Computed values

r²SCAN run on Mg5InGa6 (Immm) finished: interband contribution to ε2 at 3 eV = 9.9, interband contribution to ε2 at 5 eV = 1.8
GW (G0W0@r²SCAN) run on La2GeI2 (R-3m) finished: calculated minimum direct band gap = 0.78 eV, spectral weight of the quasiparticle peak at the VBM = 0.70, quasiparticle residue at the bottom of the conduction band = 0.70, calculated band gap with SOC = 0.65 eV, calculated lowest direct bandgap including spin-orbit interaction = 0.76 eV
r²SCAN run on Zr4VGa3 (I4/mcm) finished: μ_0M_s = 0.15 T, spin polarization at the Fermi level = 6 %
r²SCAN+U, scaled to measurement run on SrCdB8O14 (Pm) finished: Mn²⁺ luminescence energy from r2SCAN+U = 2.28 eV
r²SCAN run on Ni3InSn2 (P6/mmm), biaxial ε∥ = +1.5%, (0001) plane finished: density of states within about 0.2 eV of the Fermi energy = 0.358 states/eV per atom, strain energy Es = 5.884 meV/atom, average in-plane stress (tensile positive) = 3.505 GPa
GW (G0W0@r²SCAN) run on ScAl5N6 (P-4m2), biaxial ε∥ = +1.6%, (110) plane finished: calculated direct band gap = 4.173 eV
r²SCAN run on Zr2Pt2InSb (I-42d) finished: shear modulus μ = 65.5 GPa, Young's modulus = 170 GPa, Poisson ratio (ν) = 0.30, D_calc = 10.3 g/cc, K = 142 GPa, universal anisotropy index A^U = 0.07
r²SCAN shifted to the HSE06 gap run on CaYCuS3 (Pnma) finished: calculated onset–gap separation (E_onset − E_gap) = 0.58 eV, direct absorption edge (α = 10 μm⁻¹) = 3.95 eV, absorption coefficient at 589 nm from direct transitions = 0.00 per μm, ideal PCE at 0.5 μm absorber thickness (direct transitions only) = 7.0 %